Simulation summary

formula	space group	theory	result
ScFeGa	Imma	r2SCAN	stiffness matrix element C11 237 GPa; stiffness matrix element C12 47.3 GPa; stiffness matrix element C13 54.6 GPa; stiffness matrix element C22 184 GPa; stiffness matrix element C23 72.6 GPa; stiffness matrix element C33 174 GPa
chalcopyrite In0.5Al0.5As	-	r2SCAN+rVV10	stiffness matrix element C11 100 GPa; stiffness matrix element C12 52.6 GPa; stiffness matrix element C13 52.9 GPa; stiffness matrix element C33 100 GPa; stiffness matrix element C44 47.7 GPa; stiffness matrix element C66 47.7 GPa
Ca2NbIr3	P63/mmc	r2SCAN	stiffness matrix element C11 262 GPa; stiffness matrix element C12 93.8 GPa; stiffness matrix element C13 115 GPa; stiffness matrix element C33 252 GPa; stiffness matrix element C44 37.9 GPa
Pb9(ClO4)2F16	R-3	r2SCAN+rVV10	stiffness matrix element C15 -3.4 GPa
BaZnCoF6	C2/c	r2SCAN+U	stiffness matrix element C11 97.2 GPa; stiffness matrix element C12 59.5 GPa; stiffness matrix element C13 50.3 GPa; stiffness matrix element C22 99.8 GPa; stiffness matrix element C23 51.0 GPa; stiffness matrix element C33 80.6 GPa
Ba2Au4Ge3Sb	P-4m2	r2SCAN	stiffness matrix element C11 94.8 GPa; stiffness matrix element C12 54.8 GPa; stiffness matrix element C13 63.4 GPa; stiffness matrix element C33 98.3 GPa; stiffness matrix element C44 28.8 GPa; stiffness matrix element C66 25.5 GPa
Nb3MoCo2	Fmm2	r2SCAN	stiffness matrix element C11 370 GPa; stiffness matrix element C12 147 GPa; stiffness matrix element C13 158 GPa; stiffness matrix element C22 310 GPa; stiffness matrix element C23 211 GPa; stiffness matrix element C33 322 GPa
ZnTiNb2O8	P2	r2SCAN	stiffness matrix element C11 294 GPa; stiffness matrix element C12 133 GPa; stiffness matrix element C13 152 GPa; stiffness matrix element C22 227 GPa; stiffness matrix element C23 106 GPa; stiffness matrix element C33 310 GPa